Simulation summary

Mo-Co-Ni compound MoCoNi4 [C2/m] by r2SCAN with spin–orbit coupling → spin contribution to the magnetization 0.56 T
Sc-Ag compound ScAg4 [I4/m] by r²SCAN → bulk modulus B 103 GPa
La4FeSb2Se10 [Pbcm] by r2SCAN+rVV10 → energy above the hull (EAH) 5 meV per atom, atomisation energy per atom 4.72 eV/atom, density 6.36 g/cc, ΔHf (incl. SOC) -1.512 eV/atom
barium manganese oxide Ba2MnO4 [Pnma] by r2SCAN+U → energy above the hull (EAH) 89 meV per atom, density 5.61 g/cc
CaBeB2O5 [P21/c] by r²SCAN → C44 41.9 GPa, C55 89.4 GPa, C66 97.5 GPa, C15 -0.8 GPa, C25 2.7 GPa, C35 12.6 GPa
Ca2CuInO3S [P4/nmm] by GGA-PBEsol → E_onset (α = 10 μm⁻¹) 2.715 eV, 589 nm reflectivity 20.37 %, 589 nm refractive index 2.632, optical extinction coefficient at a wavelength of 589 nm 0.173, 193 nm refractive index 2.439, optical extinction coefficient at a wavelength of 193 nm 1.575
orthorhombic SiP [Cmc21], V_P defect, crystallographic site 4a located at 0, 0.11, 0.35 by r2SCAN+rVV10 with HSE06 band edges → E(+1/0) - E_VBM 0.22 eV, E_CBM - E(+1/0) 1.65 eV, E(0/-1) - E_VBM 0.73 eV, E_CBM - E(0/-1) 1.14 eV
Ba-Bi compound Ba3Bi2 [P-3m1] by r2SCAN+rVV10 → specific heat at constant volume at 298 K 0.149 J/(g K)
Mo-Rh-Al compound MoRh6Al [P4/mmm] by r²SCAN → phonon resistivity ρph perpendicular to c at T = 300 K 13.22 μΩ-cm, phonon-limited resistivity along the c axis at 300 K 15.64 μΩ-cm, electron-phonon coupling constant λ 0.354, electronic MFP λe (T = 300 K) 7.253 nm
barium strontium iridium oxide BaSrIrO4 [Cmcm] by mBEEF (remark: doubtful: it includes the strain energy of another functional's geometry) → formation energy from the elements -2.08 eV/atom
yttrium tin bismuth selenide Y4SnBiSe2 [P2/m] by r2SCAN+rVV10 → Y 4d orbital occupancy per atom 2.0, EF-referenced center of mass of the occupied Y 4d partial DOS -3.07 eV, Sn 5s orbital occupancy per atom 1.3, EF-referenced center of mass of the occupied Sn 5s partial DOS -7.51 eV, Sn 5p orbital occupancy per atom 3.2, EF-referenced center of mass of the occupied Sn 5p partial DOS -1.84 eV
indium gallium zinc oxide InGaZnO4 [P2/m], Sn_In–Sn_Ga pair, alloy with ordered site occupancy by HSE06 (remark: shallow levels aren't counted) → only stable defect charge 2 e
ZnCdSi2Ge2O10 [C2] by AM05+U → calculated bandgap 2.18 eV
CsAt2F [P4/mmm] by r2SCAN+rVV10 → energy above the hull (EAH) 30 meV per atom, density 6.03 g/cc, ΔHf (incl. SOC) -1.401 eV/atom
P42/mnm TaO2(100) on Fm-3m PbS(100) by r2SCAN+rVV10 → d_min (film–substrate) 2.34 angstrom
amorphous Fe57Si20P18B5 by r²SCAN (remark: a learned potential made the glass; this method failed its lab check) → vibrational contribution to the thermal conductivity at 300 K 0.78 W/(m K)
molybdenum manganese aluminum carbide MoMnAlC [P-3m1] by r²SCAN → electric field gradient Vzz at Mo 2.18 ×10²¹ V/m², asymmetry parameter η of the Mo EFG tensor 0.00, magnitude of e²qQ/h at the Mo site 1.16 MHz, maximum molybdenum nuclear quadrupole resonance (NQR) frequency 0.348 MHz, electric field gradient Vzz at Mn -0.06 ×10²¹ V/m², asymmetry parameter η of the Mn EFG tensor 0.00
ZnIn0.5Al1.5Te4 [I-4], random substitutional alloy by r2SCAN+rVV10 → cell volume per atom 31.1 A^3/atom
Imma Zn2SnO4(010) [spinel (110)]/Fm-3m NaBr(110) by r2SCAN+rVV10 → ideal work of separation 0.83 J/m2, d_min (film–substrate) 2.24 angstrom, interface dipole potential 0.29 eV
Sc-Mg-Al compound Sc5MgAl6 [Immm] by r²SCAN → G 41.3 GPa, Young's modulus of elasticity 105 GPa, Poisson's ratio ν 0.27, density 2.99 g/cc, incompressibility K 77.6 GPa, universal anisotropy index A^U 8.9
amorphous Hf31Zr24Mg23Al22 oxide by r2SCAN+rVV10 (remark: a learned potential made the glass) → minimum thermal conductivity at 300 K (Cahill-Pohl model) 1.1 W/(m K), κ_min (Cahill-Pohl, high-T limit) 1.2 W/(m K), longitudinal acoustic (LA) sound velocity vLA 5.67 km s⁻¹, vT 2.97 km s⁻¹
NbFe5 [F-43m] by r2SCAN with spin–orbit coupling → Nb orbital moment for magnetization along the a axis -0.019 μ_B
indium aluminum fluoride In3Al2F9 [R-3c] by r²SCAN → density 4.26 g/cc
Ta-Ru-Rh-Zn compound TaRuRhZn [F-43m], (110) slab, TaRuRhZn-terminated, with TaRuRhZn beneath by r²SCAN → electron work function 4.65 eV